First-principles data

At the DFT-r2SCAN level, Rb₇Mn₂F₁₁ (I4/mmm) shows a volume of the unit cell of 772.8 Å³, a number of atoms in the cell of 40 and a volume per atom of 19.32 Å³.
At the DFT-PBE level, LaPdPb (P6̄2m) shows a volume of the unit cell (9 atoms) of 229.4 Å³.
According to DFT-HSE06, ordered In₀.₂₅Al₀.₇₅As (Pc) has a volume of the unit cell (16 atoms) of 385.7 Å³.
At the DFT-r2SCAN level, NaBeAs (P4/nmm) shows a volume of the unit cell (6 atoms) of 103.3 Å³ and a volume per atom of 17.22 Å³.
According to DFT-PBEsol, Ba₄Ni (Pm3̄m) has a volume of the unit cell of 232.5 Å³ and a number of formula units Z of 1.
According to PET-OMat-S (machine-learned potential), MgTe (Pmmn) has a volume of the unit cell (12 atoms) of 446.0 Å³.
According to DFT-PBE, ErTbNi₂Al₈ (Cmmm) has a volume of the unit cell (48 atoms) of 833.8 Å³.
According to DFT-r2SCAN, GaAl(BO₃)₂ (P2/c) has a volume of the unit cell of 165.0 Å³ and a number of atoms in the cell of 20.
At the DFT-r2SCAN level, Li₈SnO₆ (octalithium stannate) (R3̄) shows a volume of the unit cell (hexagonal axes, Z = 3) of 390.6 Å³.
According to rSCAN, silicon-I has a volume of the unit cell of 160.6 Å³ and a number of atoms in the cell of 8.
At the DFT-r2SCAN level, Hf₃Mn₂Si₃ (P6₃/mcm) shows a volume of the unit cell (Z = 2) of 257.0 Å³.
At the r²SCAN+rVV10 level, K₂ZnSiSe₄ (Fddd) shows a volume of the unit cell of 1800 Å³ and a number of formula units Z of 8.
According to r²SCAN+rVV10, AgMg₂InTe₄ (I4̄2m) has a volume of the unit cell of 534.7 Å³, a number of atoms in the cell of 16 and a volume per atom of 33.42 Å³.
According to DFT-PBEsol, Mn4Pd4Pt5 (I4/m) has a volume of the unit cell of 374.7 Å³ and a number of formula units Z of 2.
At the PET-OMat-S (machine-learned potential) level, half-Heusler HfPtGe (F-43m) shows a volume of the unit cell (12 atoms) of 235.3 Å³.
At the DFT-r2SCAN level, Cu₃AsSe₄ (P4̄3m) shows a volume of the unit cell (Z = 1) of 171.5 Å³ and a volume per atom of 21.44 Å³.
At the DFT-r2SCAN level, Cu2InBSe4 (I-4) shows a volume of the unit cell of 329.4 Å³, a number of formula units Z of 2 and a volume per atom of 20.59 Å³.
At the DFT-PBEsol level, zinc metagermanate ilmenite shows a volume of the unit cell (hexagonal axes, 30 atoms) of 297.2 Å³.
At the DFT-r2SCAN level, SrIr₃Al₂ (P6/mmm) shows a volume of the unit cell (Z = 1) of 105.7 Å³.
According to SevenNet-l3i5 (machine-learned potential), MnBO3 (R-3c) has a volume of the unit cell (hexagonal axes, 30 atoms) of 285.3 Å³.
At the DFT-r2SCAN level, SrNbO₃F (Cmc2₁) shows a volume of the unit cell (24 atoms) of 336.0 Å³.
At the DFT-r2SCAN level, Mg₄V₅O₉ (P3̄1m) shows a volume of the unit cell of 346.3 Å³, a number of formula units Z of 2 and a volume per atom of 9.620 Å³.
At the DFT (LDA) level, SnSi₅ (Imm2) shows a volume of the unit cell of 261.0 Å³ and a number of atoms in the cell of 12.
According to DFT-r2SCAN, double perovskite tricalcium tungstate has a volume of the unit cell (Z = 2) of 256.8 Å³ and a volume per atom of 12.84 Å³.
At the MACE-MPA-0 (machine-learned potential) level, ScInSi₂O₇ (C2/c) shows a volume of the unit cell of 535.5 Å³ and a number of atoms in the cell of 44.
According to DFT-PBEsol, Pb2MoWO8 (I-4) has a volume of the unit cell of 354.1 Å³ and a number of formula units Z of 2.
According to r²SCAN+U, double perovskite Ba₂NiMoO₆ has a volume of the unit cell of 525.2 Å³ and a number of formula units Z of 4.
According to r²SCAN+D3(BJ), C₂H₆Cd (P2₁/c) has a volume of the unit cell (Z = 2) of 182.7 Å³.
At the DFT (LDA) level, zinc-blende aluminum phosphide shows a volume of the unit cell (8 atoms) of 160.7 Å³.
At the PET-OMat-S (machine-learned potential) level, 15R-ZnS (R3m) shows a volume of the unit cell (hexagonal axes) of 606.5 Å³, a number of atoms in the cell of 30 and a volume per atom of 20.22 Å³.
According to PET-OMat-S+D3(BJ) (machine-learned potential), HgPbTe₂ (P4̄m2) has a volume of the unit cell (4 atoms) of 164.6 Å³.
At the MACE-MPA-0 (machine-learned potential) level, In₂Au₃As₅ (R3m) shows a volume of the unit cell (hexagonal axes, Z = 3) of 813.9 Å³ and a volume per atom of 27.13 Å³.